Calculated properties

Compound	Symmetry	Method	Formation energy [eV/atom]
LaCuSi	I4₁md	r2SCAN	-0.65
Li₂PbNpSe₄	P2/m	r2SCAN	-1.31
BiZr4Te3	P-6m2	r²SCAN+D4	-0.88
Ti₂RhCu₂Ge₂Si₂	P4/mmm	r2SCAN	-0.23
Nb3Ti3Ge2Si	P-62m	PBEsol	-0.67
Sc₃RhCo₂Ge₃	Amm2	PBEsol	-0.84
AuCuInGaTe₄	I-4	vdW-DF-cx	-0.10
V₃CrB₂	Amm2	r2SCAN	-0.58